DFT results

[HSE06 + spin-orbit coupling] Mg₂Ga₂Se₅ (P3̄m1), p-type transport: max. power factor/τ (T = 300 K) = 5.6 ×10¹⁰ W/(m K² s), max. power factor/τ (T = 600 K) = 17 ×10¹⁰ W/(m K² s), max. power factor/τ (T = 900 K) = 31 ×10¹⁰ W/(m K² s)
[r2SCAN + spin-orbit coupling] LaBiO3 (R-3), electrons: max. power factor/τ (T = 300 K) = 9.7 ×10¹⁰ W/(m K² s), max. power factor/τ (T = 600 K) = 22 ×10¹⁰ W/(m K² s), max. power factor/τ (T = 900 K) = 31 ×10¹⁰ W/(m K² s)
[r2SCAN + spin-orbit coupling] Ba2MgAs2 (Cmc21), holes (remark: The undoped crystal's own electrons and holes change the coefficient by 10 μV/K or more up to 10¹⁸ per cm³ at 900 K, and the second set's often at heavier doping and lower temperature too. Those values hang on the gap, and on giving electrons and holes the same relaxation time. r2SCAN usually makes a gap too narrow. HSE06 gives these bands a gap of 1.40 eV): maximum S²σ/τ at room temperature for abs(S) ≥ 100 μV/K = 4.1 ×10¹⁰ W/(m K² s)
[HSE06 + spin-orbit coupling] MgZnSeS (P3m1), p-type transport: maximum S²σ/τ at room temperature for abs(S) ≥ 100 μV/K = 5.2 ×10¹⁰ W/(m K² s)
[HSE06 + spin-orbit coupling] Cu₂ZrSe₂S (C2/m), electrons in the conduction band: maximum S²σ/τ at room temperature for abs(S) ≥ 100 μV/K = 6.2 ×10¹⁰ W/(m K² s)
[r2SCAN + spin-orbit coupling] Sr₂CaV₂O₈ (R3̄m), electrons in the conduction band: max. power factor/τ (T = 300 K) = 15 ×10¹⁰ W/(m K² s), max. power factor/τ (T = 600 K) = 20 ×10¹⁰ W/(m K² s), max. power factor/τ (T = 900 K) = 21 ×10¹⁰ W/(m K² s)
[r2SCAN + spin-orbit coupling] α-quartz-type GaAsO₄ (P3₁21), electrons in the conduction band: max. power factor/τ (T = 300 K) = 2.7 ×10¹⁰ W/(m K² s), max. power factor/τ (T = 600 K) = 7.6 ×10¹⁰ W/(m K² s), max. power factor/τ (T = 900 K) = 13 ×10¹⁰ W/(m K² s)
[r2SCAN + spin-orbit coupling] Li₂B₂Se₅ (C2/c), electrons in the conduction band: max. power factor/τ (T = 300 K) = 4.5 ×10¹⁰ W/(m K² s), max. power factor/τ (T = 600 K) = 11 ×10¹⁰ W/(m K² s), max. power factor/τ (T = 900 K) = 15 ×10¹⁰ W/(m K² s)